Compound  Symmetry  Functional  Spin-spiral stabilization energy relative to the most stable collinear configuration [meV per magnetic atom]  Angular deviation δθ from collinearity for the nearest twisted spin pair in the magnetic spiral [degrees]  Spin-spiral rotation angle per unit length [° per nm]
Gd3In5O12  Ia-3d, No. 230  r2SCAN  0.0  0.00  0